Simulation summary

Task: estimate the HSE06 result for AgPN2 (I-42d).
Answer: calculated lowest direct bandgap 4.20 eV

Q: What does phonons alone in r2SCAN, at 300 K give for β-LiAg (No. 221) (spin-orbit: if heavy)?
A: The r2SCAN electron-phonon resistivity at 300 K, SOC-corrected where applicable is 7.66 μΩ cm and the electron mean free path λ at 300 K (r2SCAN, with any SOC correction) is 14.1 nm.

Q: What does r²SCAN give for AgMn4S8 (No. 216)?
A: The D(EF) is 0.33 per eV per atom.

Task: estimate the r2SCAN+U shifted to the HSE06 gap result for ErNiO3 (P21/c) (remark: 4f levels left out).
Answer: calculated absorption onset relative to the band gap 0.19 eV, E_onset (direct absorption, α = 10/μm) 1.49 eV, optical absorption coefficient for vertical transitions at a wavelength of 589 nm 50 per μm and η_max of an ideal 0.5 μm thick solar cell (direct transitions only) 27.2 %